crystal & symmetry & theory & result \\
\hline
cubic SiF$_{3}$ & Fm$\bar{3}$m, #225 & PBEsol & cell volume 466.8 Å³; number of formula units Z 8 \\
monoclinic GdBO$_{3}$ & P2$_{1}$, #4 & r2SCAN+rVV10 & cell volume 116.4 Å³; number of formula units Z 2 \\
cubic Co$_{2}$VGa & Fm$\bar{3}$m, #225 & PBE & cell volume 191.4 Å³; number of atoms in the cell 16 \\
orthorhombic Pt$_{3}$Pb$_{2}$Te$_{2}$ & Pmmn, #59 & r2SCAN+rVV10 & cell volume 340.9 Å³; number of atoms in the cell 14 \\
monoclinic Ca$_{7}$B$_{2}$ & P2/m, #10 & r²SCAN & cell volume (Z = 3) 905.8 Å³; volume per atom 33.55 Å³ \\
orthorhombic IrNiZn$_{6}$ & Pmm2, #25 & PBEsol & cell volume 104.2 Å³; number of atoms in the cell 8 \\
rhombohedral Zr$_{12}$O$_{4}$N$_{9}$ & R$\bar{3}$m, #166 & r²SCAN & cell volume (hexagonal axes, 75 atoms) 917.2 Å³ \\
CaZr2Ag2 & I4/mmm & PBEsol & cell volume 231.5 Å³; number of formula units Z 2; volume per atom 23.15 Å³ \\
tetragonal RbAgZnO$_{2}$ & I4mm, #107 & SevenNet-l3i5 (machine-learned potential) & cell volume (10 atoms) 194.8 Å³ \\
cubic CrIr$_{2}$Ge & Fm$\bar{3}$m, #225 & PET-OMat-S (machine-learned potential) & cell volume 230.5 Å³; number of atoms in the cell 16 \\
monoclinic Cd$_{4}$S$_{2}$SeTe & C2/m, #12 & PET-OMat-S (machine-learned potential) & cell volume 377.7 Å³; number of formula units Z 2 \\
rhombohedral ordered HgSe$_{0.2}$S$_{0.8}$ & R3m, #160 & r2SCAN+rVV10 & cell volume (hexagonal axes, 30 atoms) 787.8 Å³ \\
Al2GaInSb4 & P3m1, #156 & PBEsol & cell volume 243.5 Å³; number of formula units Z 1; volume per atom 30.43 Å³ \\
rhombohedral Mn$_{2}$ZrGeO$_{6}$ & R3, #146 & PBEsol & cell volume (hexagonal axes) 326.6 Å³; number of atoms in the cell 30 \\
B19 MoRh & Pmma & PBEsol & cell volume (Z = 2) 56.99 Å³ \\
Hf2TaSe2Te4 & P3m1 & rVV10 & cell volume (9 atoms) 254.0 Å³; volume per atom 28.22 Å³ \\
hexagonal Fe$_{2}$O$_{3}$ & P6$_{3}$/mmc, #194 & r2SCAN+U & cell volume 107.1 Å³; number of formula units Z 2 \\
AlSe & P63/mmc & r²SCAN & cell volume (Z = 4) 208.1 Å³; volume per atom 26.01 Å³ \\
tetragonal Mg$_{4}$Ag$_{3}$Ga & P4/mmm, #123 & r²SCAN & cell volume 145.3 Å³; number of formula units Z 1 \\
monoclinic Cd$_{5}$Hg$_{3}$S$_{7}$Te & Cm, #8 & r²SCAN & cell volume 857.9 Å³; number of formula units Z 2; volume per atom 26.81 Å³ \\
ZrSeTe & C2/m & r2SCAN+rVV10 & cell volume 342.9 Å³; number of atoms in the cell 12 \\
monoclinic Cu$_{2}$HfI$_{6}$ & P2$_{1}$/c, #14 & r2SCAN+D4 & cell volume 644.0 Å³; number of atoms in the cell 18 \\
orthorhombic SnSiO$_{4}$ & Cmmm, #65 & PBE & cell volume 122.6 Å³; number of formula units Z 2 \\
trigonal InGaSb$_{2}$ & P3m1, #156 & PET-MAD-S 1.6 (machine-learned potential) & cell volume 127.9 Å³; number of formula units Z 1 \\